## HgIBr (mercury(II) bromide iodide) (#8)
r²SCAN+D4 results
unit-cell volume (6 atoms): 224.3 Å³
volume per atom: 37.38 Å³